First-principles data

crystal	theory	remark	result
crystalline AlTa on an a-HfO2 substrate, with 7 O/nm² at the interface	DFT-r2SCAN	a learned potential made the glass; this method failed its lab check	effective work function of the metal on the dielectric 3.763 eV
crystalline CdSc on an a-HfO2 substrate	DFT-r2SCAN	a learned potential made the glass; this method failed its lab check	effective work function of the metal on the dielectric 3.446 eV
crystalline AlTi on amorphous HfO2	DFT-r2SCAN	a learned potential made the glass; this method failed its lab check	effective work function of the metal on the dielectric 3.766 eV
BeIn on an a-HfO2 substrate	DFT-r2SCAN	a learned potential made the glass; this method failed a lab check: effective work function on HfO₂	effective work function of the metal on the dielectric 3.63 eV
Pt3Pd on an a-SiO2 substrate	DFT-r2SCAN	a learned potential made the glass	effective work function of the metal on the dielectric 5.03 eV; electrode work function (WF) after interface cleavage 5.08 eV; work per unit area to separate the interface without relaxation 0.467 J/m²
crystalline HfTiN2 on an a-Al2O3 substrate, with 2 O/nm² at the interface	DFT-r2SCAN	a learned potential made the glass; this method failed its lab check	effective work function of the metal on the dielectric 4.488 eV
crystalline TaZrC2 on an a-HfO2 substrate, with 4.5 O/nm² at the interface	DFT-r2SCAN	a learned potential made the glass; this method failed its lab check	effective work function of the metal on the dielectric 3.598 eV
HfTl on an a-Al2O3 substrate	DFT-r2SCAN	a learned potential made the glass; this method failed a lab check: effective work function on HfO₂	effective work function of the metal on the dielectric 3.91 eV
HfSi3 on an a-ZrO2 substrate	DFT-r2SCAN	a learned potential made the glass; this method failed a lab check: effective work function on HfO₂	effective work function of the metal on the dielectric 3.92 eV
crystalline HfYC2 on an a-Al2O3 substrate	DFT-r2SCAN	a learned potential made the glass; this method failed its lab check	effective work function of the metal on the dielectric 3.644 eV
Al3Ti on an a-SiO2 substrate	DFT-r2SCAN	a learned potential made the glass	effective work function of the metal on the dielectric 3.869 eV; electrode work function (WF) after interface cleavage 4.080 eV; work per unit area to separate the interface without relaxation 0.797 J/m²
largely disordered Al3Ca on an a-HfO2 substrate	DFT-r2SCAN	a learned potential made the glass; this method failed its lab check	effective work function of the metal on the dielectric 3.374 eV
CrIr on an a-ZrO2 substrate	DFT-r2SCAN	a learned potential made the glass; this method failed a lab check: effective work function on HfO₂	effective work function of the metal on the dielectric 4.45 eV
largely disordered LuNi on an a-ZrO2 substrate, with 2 O/nm² at the interface	DFT-r2SCAN	a learned potential made the glass; this method failed its lab check	effective work function of the metal on the dielectric 3.463 eV
crystalline Zr3TiC4 on an a-HfSiO4 substrate, with 4.5 O/nm² at the interface	DFT-r2SCAN	a learned potential made the glass; this method failed its lab check	effective work function of the metal on the dielectric 3.864 eV
crystalline HfC on an a-Al2O3 substrate, with 2 O/nm² at the interface	DFT-r2SCAN	a learned potential made the glass; this method failed its lab check	effective work function of the metal on the dielectric 5.694 eV
PtSr on an a-Al2O3 substrate	DFT-r2SCAN	a learned potential made the glass; this method failed a lab check: effective work function on HfO₂	effective work function of the metal on the dielectric 3.35 eV
Ir3Mo on amorphous HfO2	DFT-r2SCAN	a learned potential made the glass; this method failed a lab check: effective work function on HfO₂	effective work function of the metal on the dielectric 4.594 eV
largely disordered Y3Mo on an a-Al2O3 substrate	DFT-r2SCAN	a learned potential made the glass; this method failed its lab check	effective work function of the metal on the dielectric 3.059 eV
largely disordered Ti3Sr on an a-Al2O3 substrate, with 4.5 O/nm² at the interface	DFT-r2SCAN	a learned potential made the glass; this method failed its lab check	effective work function of the metal on the dielectric 2.991 eV
crystalline AgW on an a-Al2O3 substrate	DFT-r2SCAN	a learned potential made the glass; this method failed its lab check	effective work function of the metal on the dielectric 3.974 eV
Sb3Al on an a-Al2O3 substrate	DFT-r2SCAN	a learned potential made the glass; this method failed a lab check: effective work function on HfO₂	effective work function of the metal on the dielectric 4.303 eV
crystalline Ta on an a-Al2O3 substrate	DFT-r2SCAN	a learned potential made the glass; this method failed its lab check	effective work function of the metal on the dielectric 3.829 eV